DFT results

We ran r²SCAN on cesium triborate (CsB3O5) (No. 19) and found that its S_vib(50 K) is 24.3 J/(mol K), its S_vib(100 K) is 55.8 J/(mol K), its S_vib(200 K) is 106.2 J/(mol K), its S_vib(298 K) is 148.5 J/(mol K), its S_vib(600 K) is 254.7 J/(mol K) and its S_vib(1000 K) is 352.8 J/(mol K).